DFT results

Formula; Symmetry; Method; Remark; Result; observed
hexagonal BaSn3; P63/mmc; r²SCAN; -; "energy above the convex hull 28 meV/atom; cohesive energy Ec 3.45 eV per atom; density of states at the Fermi level 0.40 per eV per atom; Sommerfeld constant without mass enhancement 3.80 mJ/(mol K²); density 6.34 g/cm³; formation enthalpy with spin-orbit coupling -0.495 eV per atom"; formation enthalpy -189 kJ/mol (relative to gray tin)
hexagonal Sc4PbC2S; P-6m2; r²SCAN; -; "energy above the convex hull 0.0 meV/atom; cohesive energy Ec 5.79 eV per atom; density of states at the Fermi level 0.19 per eV per atom; Sommerfeld constant without mass enhancement 3.60 mJ/(mol K²); density 5.38 g/cm³; formation enthalpy with spin-orbit coupling -1.153 eV per atom"; -
PdPt2B; Pnma; r²SCAN; -; "energy above the convex hull 5 meV/atom; cohesive energy Ec 5.66 eV per atom; density of states at the Fermi level 0.40 per eV per atom; Sommerfeld constant without mass enhancement 3.76 mJ/(mol K²); density 15.97 g/cm³; formation enthalpy with spin-orbit coupling -0.223 eV per atom"; -
trigonal Ta3NbGa2C2; P3m1; r²SCAN; -; "energy above the convex hull 9 meV/atom; cohesive energy Ec 6.99 eV per atom; density of states at the Fermi level 0.38 per eV per atom; Sommerfeld constant without mass enhancement 7.20 mJ/(mol K²); density 11.65 g/cm³; formation enthalpy with spin-orbit coupling -0.587 eV per atom"; -
hexagonal YbNb3O6; P6322; r²SCAN; -; "energy above the convex hull 0.0 meV/atom; cohesive energy Ec 6.75 eV per atom; density of states at the Fermi level 0.51 per eV per atom; Sommerfeld constant without mass enhancement 12.1 mJ/(mol K²); density 7.10 g/cm³; formation enthalpy with spin-orbit coupling -2.919 eV per atom"; -
orthorhombic RbLiGaF6; Imma; r²SCAN; -; "energy above the convex hull 97 meV/atom; cohesive energy Ec 3.80 eV per atom; density of states at the Fermi level 0.18 per eV per atom; Sommerfeld constant without mass enhancement 3.69 mJ/(mol K²); density 3.67 g/cm³"; -
tetragonal Mg2NiAuN; P4/mmm; r²SCAN; -; "energy above the convex hull 109 meV/atom; cohesive energy Ec 3.75 eV per atom; density of states at the Fermi level 0.17 per eV per atom; Sommerfeld constant without mass enhancement 1.95 mJ/(mol K²); density 7.71 g/cm³; formation enthalpy with spin-orbit coupling -0.496 eV per atom"; -
Heusler NdAu2In; -; r²SCAN; 4f levels left out; "energy above the convex hull 2 meV/atom; density of states at the Fermi level 0.37 per eV per atom; Sommerfeld constant without mass enhancement 3.48 mJ/(mol K²); density 12.17 g/cm³; formation enthalpy with spin-orbit coupling -0.757 eV per atom"; -
monoclinic Ba3PtIn; C2/m; r²SCAN; -; "energy above the convex hull 75 meV/atom; cohesive energy Ec 3.43 eV per atom; density of states at the Fermi level 0.69 per eV per atom; Sommerfeld constant without mass enhancement 8.15 mJ/(mol K²); density 5.56 g/cm³; formation enthalpy with spin-orbit coupling -0.561 eV per atom"; -
MnSiB; P21/m; r²SCAN; -; "energy above the convex hull 93 meV/atom; cohesive energy Ec 4.92 eV per atom; density of states at the Fermi level 0.10 per eV per atom; Sommerfeld constant without mass enhancement 0.69 mJ/(mol K²); density 5.29 g/cm³"; -
monoclinic HfMn2Pt8; C2/m; r²SCAN; -; "energy above the convex hull 96 meV/atom; cohesive energy Ec 5.98 eV per atom; density of states at the Fermi level 0.62 per eV per atom; Sommerfeld constant without mass enhancement 15.9 mJ/(mol K²); density 18.02 g/cm³; formation enthalpy with spin-orbit coupling -0.658 eV per atom"; -
tetragonal FeNi6Au; P4/mmm; r²SCAN; -; "energy above the convex hull 54 meV/atom; cohesive energy Ec 4.51 eV per atom; density of states at the Fermi level 0.71 per eV per atom; Sommerfeld constant without mass enhancement 13.44 mJ/(mol K²); density 10.86 g/cm³; formation enthalpy with spin-orbit coupling -0.022 eV per atom"; -
rhombohedral Mn3Cr3S8; R-3m; r²SCAN; -; "energy above the convex hull 12 meV/atom; cohesive energy Ec 4.19 eV per atom; density of states at the Fermi level 0.24 per eV per atom; Sommerfeld constant without mass enhancement 7.8 mJ/(mol K²); density 3.69 g/cm³"; -
YCrRh4Ga2; P4/mmm; r²SCAN; -; "energy above the convex hull 28 meV/atom; cohesive energy Ec 5.05 eV per atom; density of states at the Fermi level 0.28 per eV per atom; Sommerfeld constant without mass enhancement 5.28 mJ/(mol K²); density 9.56 g/cm³"; -
hexagonal Ti2FeAl3; P63/mmc; r²SCAN; -; "energy above the convex hull 45 meV/atom; cohesive energy Ec 4.51 eV per atom; density of states at the Fermi level 0.70 per eV per atom; Sommerfeld constant without mass enhancement 9.96 mJ/(mol K²); density 4.28 g/cm³"; -
monoclinic Hf2TiNiPd3As4; Pm; r²SCAN; -; "energy above the convex hull 15 meV/atom; cohesive energy Ec 4.97 eV per atom; density of states at the Fermi level 0.09 per eV per atom; Sommerfeld constant without mass enhancement 2.3 mJ/(mol K²); density 9.64 g/cm³; formation enthalpy with spin-orbit coupling -0.802 eV per atom"; -